L-Mg2NF, temperature: 300 K by DFT-r2SCAN -> force from third-order IFCs as % of that from second-order IFCs at classical thermal displacements 14, percentage of the inverse lifetime of heat-carrying phonons due to four-phonon collisions 17, Wigner coherence term as a percentage of total κ_L 4
Na4MgSi2Se6 (C2) by DFT-r2SCAN -> average second-order on-site IFC of Na atoms 29 N/m, average second-order on-site IFC of Mg atoms 53 N/m, average second-order on-site IFC of Si atoms 257 N/m, average second-order on-site IFC of Se atoms 106 N/m
NaV(HPO4)2 (C2/c) by r²SCAN+U -> conduction-band effective mass at 19° from the a axis 49 m_0
niobium technetium silicide (NbTcSi) (P-62m) by DFT-r2SCAN -> V/N 14.8 A^3/atom
C18H48Si4Sn (R3) by r²SCAN+rVV10 -> VB1–VB2 splitting 0.00 eV
intermetallic U2Co3Al (P63/mmc) by DFT-r2SCAN -> size of the Al NMR quadrupolar coupling C_Q 3.50 MHz, highest nuclear quadrupole resonance frequency of aluminum 1.05 MHz
intermetallic ScAu6In (C2/m) by DFT-r2SCAN (remark: metallic, and in good metals electrons carry most of the heat) -> ratio of bulk modulus to shear modulus 4.75, longitudinal sound velocity 3.28 km/s, speed of sound (transverse waves) 1.33 km/s, mean sound speed 1.51 km/s, T_Debye 171 K, minimum lattice thermal conductivity κ_min 0.48 W/mK
barium chromium oxide (Ba5Cr5O14) (P-3m1) by DFT-r2SCAN -> spin polarisation at the Fermi level 100 %
barium iridium phosphide (BaIr2P2) (I4/mmm) by DFT-r2SCAN -> CIE L* 67, a* coordinate in CIELAB color space 1, CIELAB b* 5, CIELAB chroma C* 5
Ga2BP3 (Cmc21), +0.75% uniaxial strain along [010] by MS0 -> total energy per atom referenced to zero strain 0.698 meV atom⁻¹, uniaxial normal stress (compression negative) 1.551 GPa
lanthanum bismuth telluride (La3BiTe2) (Cmmm) by r²SCAN+rVV10 -> average Bader charge of La 1.52 e, average Bader charge of Bi -1.64 e, average Bader charge of Te -1.46 e
ScRh2In (Fm-3m) by DFT-r2SCAN -> DOS at the Fermi level 0.16 per eV per atom
titanium tungsten nitride (TiW3N4) (Pm-3m) by DFT-r2SCAN -> Ti 3d orbital occupancy per atom 2.6, normalized first moment of the occupied Ti 3d projected density of states about E_F -3.97 eV, W 5d orbital occupancy per atom 4.3, normalized first moment of the occupied W 5d projected density of states about E_F -4.62 eV, N 2p orbital occupancy per atom 4.2, normalized first moment of the occupied N 2p projected density of states about E_F -7.07 eV
rhodium tungsten oxide (Rh2WO6) (P42/mnm) by DFT-r2SCAN -> percent change in lattice parameter a per 1% change in volume 0.37, per cent change in c-axis length for a unit-cell volume change of 1 per cent 0.27
intermetallic BaRh2Zn (R3m) by PET-OMat-S (machine-learned potential) -> elastic stiffness constant C44 8.81 GPa, ν_H 0.339
barium aluminum selenide (Ba2AlSe3) (C2/m) by r²SCAN+rVV10 -> magnetic moment per atom 0.00 Bohr magnetons per atom